| formula | space group | functional | remark | result |
|---|---|---|---|---|
| Nb₂CrRu | Fm3̄m | SevenNet-l3i5 (machine-learned potential) | - | unit cell volume (Z = 4) 249.8 Å³ |
| B19 MoPt | - | DFT (PBE) | - | unit cell volume 61.52 Å³; number of formula units Z 2 |
| DyMnCo₄ | P6₃mc | r2SCAN meta-GGA | - | volume of the conventional unit cell (12 atoms) 166.6 Å³; volume per atom 13.88 Å³ |
| WMn₂Zn | P4/mmm | HSE06 hybrid DFT | doubtful | cell volume (Z = 1) 61.57 Å³; volume per atom 15.39 Å³ |
| CaSc2S4 | Pnma | r2SCAN meta-GGA | - | unit-cell volume (Z = 4) 581.0 Å³; volume per atom 20.75 Å³ |
| CaMnO₃ (calcium manganite) | R3̄ | r²SCAN+U | - | volume of the unit cell (hexagonal axes) 345.9 Å³; number of formula units Z 6; volume per atom 11.53 Å³ |
| MgPdPt4Sb | P4/mmm | r2SCAN meta-GGA | - | unit-cell volume (7 atoms) 118.3 Å³; volume per atom 16.90 Å³ |
| Na₃Tl | I4/mmm | r2SCAN meta-GGA | - | volume of the conventional unit cell (8 atoms) 234.5 Å³ |
| YSc₂Hf₃N₆ | C2/m | r2SCAN meta-GGA | - | unit-cell volume (24 atoms) 286.6 Å³; volume per atom 11.94 Å³ |
| B₈P₃N₅ | Cm | SevenNet-l3i5 (machine-learned potential) | doubtful: it relaxed to a cell whose proportions differ from the given one's by over 8% | unit cell volume 258.4 Å³; number of atoms in the cell 32 |
| Ba₃(BO₃)P | R3m | r²SCAN+rVV10 | - | conventional cell volume (hexagonal axes, Z = 3) 533.3 Å³ |
| Mn3Ni24Ge5 | Pm-3m | r2SCAN meta-GGA | - | volume of the conventional unit cell 355.5 Å³; number of formula units Z 1 |
| Nb₂C (diniobium carbide) | P3̄m1 | r²SCAN+rVV10 | - | unit cell volume (3 atoms) 42.12 Å³ |
| LiAuGa₂Te₄ | P4̄m2 | r²SCAN+rVV10 | - | cell volume (Z = 1) 235.7 Å³; volume per atom 29.46 Å³ |
| zinc-blende gallium arsenide | - | DFT (PBEsol) | - | unit cell volume 181.5 Å³; number of formula units Z 4; volume per atom 22.68 Å³ |
| Sn₂GeO₄ | P2₁/c | r²SCAN+rVV10 | - | unit-cell volume 429.0 Å³; number of atoms in the cell 28; volume per atom 15.32 Å³ |
| K₂Au₂ZrTe₄ | C2 | r²SCAN+rVV10 | - | unit cell volume 608.8 Å³; number of atoms in the cell 18 |
| rock-salt sodium chloride | Fm3̄m | DFT (PBE) | - | unit cell volume (Z = 4) 184.6 Å³ |
| wurtzite-derived zinc antimony nitride | - | r2SCAN meta-GGA | - | unit cell volume 311.0 Å³; number of atoms in the cell 24 |
| Y₄In₃GaSe₂ | Pm | DFT (PBEsol) | - | volume of the unit cell 239.8 Å³; number of formula units Z 1 |
| Pb₃VO₅ | I4/mcm | SevenNet-l3i5 (machine-learned potential) | doubtful: it relaxed to a cell whose proportions differ from the given one's by over 8% | cell volume V 575.8 Å³; number of formula units Z 4 |
| HfSnPt₂S₈ | C2/m | r²SCAN+rVV10 | - | conventional cell volume 501.2 Å³; number of atoms in the cell 24; volume per atom 20.88 Å³ |
| Sr6AuN | C2/m | r2SCAN meta-GGA | - | conventional cell volume 637.2 Å³; number of formula units Z 2 |
| HgCN2 | R-3m | r2SCAN meta-GGA | - | unit cell volume (hexagonal axes, 12 atoms) 170.4 Å³ |